First-principles data

Formula	Symmetry	Theory	Result
InPuSnBr6	P-31c	r²SCAN+rVV10	unit cell volume (18 atoms) 664.2 Å³
BiCd2SbI4	R3m	r²SCAN+rVV10	cell volume V (hexagonal axes) 872.9 Å³; number of formula units Z 3